Calculated properties

At the r2SCAN level, BaMgPt2Zn in No. 119 shows a conventional cell volume (Z = 2) of 216.4 Å³ and a volume per atom of 21.64 Å³.

At the r2SCAN level, YIrWO6 in Pna21 shows a conventional cell volume of 426.2 Å³, a number of formula units Z of 4 and a volume per atom of 11.84 Å³.

According to r2SCAN+U, Li3Co5O10 in No. 12 has a cell volume V (36 atoms) of 322.2 Å³ and a volume per atom of 8.950 Å³.

According to r2SCAN, KBC5 in I-4m2 has a conventional cell volume (14 atoms) of 103.5 Å³.

At the HSE06+D3 level, YOAt in R-3m shows a volume of the conventional unit cell (hexagonal axes, Z = 6) of 418.9 Å³ and a volume per atom of 23.27 Å³.

According to mBEEF, Ti3Fe3As2P in P-6 has a unit cell volume (Z = 1) of 113.8 Å³ and a volume per atom of 12.65 Å³.

At the PBEsol level, Ba2SrMnReO8 in No. 160 shows a volume of the conventional unit cell (hexagonal axes, 39 atoms) of 603.9 Å³.

According to PBEsol, RuSi2 in No. 225 has a volume of the unit cell of 178.4 Å³, a number of atoms in the cell of 12 and a volume per atom of 14.87 Å³.

At the vdW-DF2 level, MgZr2Zn in P4mm shows a conventional cell volume (4 atoms) of 86.64 Å³ and a volume per atom of 21.66 Å³.

At the r2SCAN level, ScInSn in No. 216 shows a cell volume of 326.0 Å³, a number of formula units Z of 4 and a volume per atom of 27.16 Å³.

According to PBEsol, YNbSe4 in No. 15 has a volume of the unit cell (Z = 4) of 572.6 Å³.

According to PBE+D3(BJ), stannite Cu2ZnGeSe4 in No. 121 has a cell volume (Z = 2) of 350.9 Å³.

According to HSE06, NiWF6 in No. 148 has a conventional cell volume (hexagonal axes, Z = 3) of 327.5 Å³.

According to MACE-MPA-0 (machine-learned potential), Ba3Lu2Se6 in I4/mmm has a volume of the unit cell (Z = 2) of 739.0 Å³ and a volume per atom of 33.59 Å³.

At the r2SCAN+D3(BJ) level, As2SSe2 in C2/m shows a unit-cell volume of 220.1 Å³ and a number of atoms in the cell of 10.

At the PET-OMat-S+D3(BJ) (machine-learned potential) level, Hg5SeTe4 in No. 82 shows a unit cell volume of 679.9 Å³ and a number of atoms in the cell of 20.